Formula & Space group & System & Functional & Remark & Result \\
\hline
tetragonal GaCd$_{2}$AgS$_{4}$ & I$\bar{4}$2m, tetragonal & - & r2SCAN+D3(BJ)-ATM & - & mean electronic relative permittivity 5.807; long-wavelength refractive index (mean over directions) 2.410 \\
trigonal Zn$_{2}$MgSe$_{3}$ & P3m1, trigonal & - & HLE16 & - & mean electronic relative permittivity 4.596; long-wavelength refractive index (mean over directions) 2.144 \\
tetragonal SrBa$_{3}$Br$_{4}$I$_{4}$ & I4mm, tetragonal & - & PBEsol & - & mean electronic relative permittivity 4.234; long-wavelength refractive index (mean over directions) 2.058; birefringence (extraordinary less ordinary index) 0.018 \\
cubic Bi$_{4}$Rh$_{4}$TiHf$_{3}$ & P$\bar{4}$3m, cubic & - & PBEsol & doubtful & mean electronic relative permittivity 20.76; long-wavelength refractive index (mean over directions) 4.556 \\
monoclinic Al$_{2}$Sr$_{3}$As$_{4}$ & C2/c, monoclinic & at 1 GPa & PBEsol & doubtful & mean electronic relative permittivity 9.666; long-wavelength refractive index (mean over directions) 3.109 \\
CaLaZnNbO6 & P1 & - & SG4 & - & mean electronic relative permittivity 5.143; long-wavelength refractive index (mean over directions) 2.268 \\
tetragonal Mg$_{2}$Na$_{2}$AsSb & P4mm, tetragonal & - & PBEsol & doubtful & mean electronic relative permittivity 9.110; long-wavelength refractive index (mean over directions) 3.018 \\
trigonal TiLiNaF$_{6}$ & P312, trigonal & - & PBEsol & - & mean electronic relative permittivity 2.395; long-wavelength refractive index (mean over directions) 1.548; birefringence (extraordinary less ordinary index) 0.020 \\
rhombohedral Al$_{3}$Ga$_{2}$In$_{2}$N$_{7}$ & R3m, rhombohedral & - & PBEsol & doubtful & mean electronic relative permittivity 6.307; mean lattice thermal conductivity at 300 K 63.49 W/(m K); lattice thermal conductivity across the c axis at 300 K 81.67 W/(m K); lattice thermal conductivity along the c axis at 300 K 27.14 W/(m K); mean lattice thermal conductivity at 300 K with a single isotope of each element 66.88 W/(m K); long-wavelength refractive index (mean over directions) 2.511 \\
orthorhombic MgYCsSe$_{3}$ & Cmcm, orthorhombic & - & r²SCAN & - & mean electronic relative permittivity 4.492; long-wavelength refractive index (mean over directions) 2.119 \\
monoclinic MgNaCsO$_{2}$ & C2/c, monoclinic & - & PBEsol & - & mean electronic relative permittivity 3.482; long-wavelength refractive index (mean over directions) 1.866 \\
monoclinic LaCN$_{2}$I & P2$_{1}$/m, monoclinic & - & r²SCAN & - & mean electronic relative permittivity 5.378; long-wavelength refractive index (mean over directions) 2.319 \\